DFT results

Y2Co2Sn (C2/c) by r2SCAN with spin–orbit coupling → magnetocrystalline anisotropy coefficient 0.88 MJ/m³, E_MCA 0.28 meV per magnetic atom